Q: What does r²SCAN give for SmFe4B in P6/mmm (remark: 4f moments left out)?
A: The net moment is 8.44 μB/formula unit.

Task: estimate the r2SCAN+rVV10 result for ZrNTe in #129.
Answer: net moment 0.00 μB/formula unit

Task: estimate the PBE+U result for PbMnO$_{4}$ in #65 (remark: another spin order may be lower).
Answer: net moment 3.02 μB/formula unit

Task: estimate the r²SCAN result for LuB$_{3}$O$_{6}$ in #5.
Answer: net moment 0.00 μB/formula unit

Q: What does HSE give for Co3Ni in Pmmn?
A: The net moment is 6.26 μB/formula unit.

Q: What does PBE+D2 give for H$_{2}$CoO$_{2}$ in #164 (remark: other calculations of this phase find no net moment)?
A: The net moment is 3.0 μB/formula unit.

Q: What does r2SCAN+U give for VZrAmEuO$_{6}$ in #8?
A: The net moment is 15.0 μB/formula unit.

Task: estimate the optB88-vdW+SOC result for Cr2Ru3Sn in P4/mmm (remark: another spin order may be lower).
Answer: net moment 3.08 μB/formula unit